Task: estimate the r2SCAN meta-GGA result for Lu2HgTiO6 (space group R3).
Answer: cell volume (hexagonal axes, 30 atoms) 400.2 Å³

Task: estimate the rev-vdW-DF2 result for V2Si3C3Sn2 (space group P3m1).
Answer: unit cell volume (Z = 1) 150.0 Å³

Q: What does DFT (PBEsol) give for Ag2SnSb (space group R3m)?
A: The volume of the conventional unit cell (hexagonal axes) is 280.3 Å³, the number of atoms in the cell is 12 and the volume per atom is 23.36 Å³.

Task: estimate the DFT (PBEsol) result for Sr2Zn3 (space group Immm).
Answer: volume of the conventional unit cell 251.5 Å³, number of atoms in the cell 10 and volume per atom 25.15 Å³

Task: estimate the r2SCAN meta-GGA result for Cr11Si5 (space group Pm-3m) (remark: doubtful).
Answer: cell volume V 191.2 Å³, number of formula units Z 1 and volume per atom 11.95 Å³

Task: estimate the DFT (PBEsol) result for La8Au6LiCu (space group Fmm2).
Answer: unit cell volume (64 atoms) 1684 Å³

Task: estimate the DFT (PBEsol) result for wurtzite InAs (space group P63mc).
Answer: unit cell volume (4 atoms) 113.0 Å³ and volume per atom 28.25 Å³

Task: estimate the DFT (PBE) result for Sr2ZrNbO6 (space group P4/mmm).
Answer: cell volume 139.7 Å³, number of formula units Z 1 and volume per atom 13.97 Å³